{"compound": "rhombohedral In2NAs", "space_group": "No. 160", "method": "PET-OMat-S (machine-learned potential)", "cell volume V (hexagonal axes, 12 atoms) [Å³]": 267.7}
{"compound": "cubic PtKRbI6", "space_group": "No. 216", "method": "GGA-PBEsol", "cell volume V (36 atoms) [Å³]": 1368}
{"compound": "anti-CdCl2-type Cs2O", "space_group": "No. 166", "method": "SCAN", "cell volume V (hexagonal axes) [Å³]": 305.3, "number of formula units Z": 3}
{"compound": "orthorhombic Rb3KBrCl3F4", "space_group": "No. 38", "method": "GGA-PBEsol", "cell volume V [Å³]": 581.4, "number of formula units Z": 2, "volume per atom [Å³]": 24.23}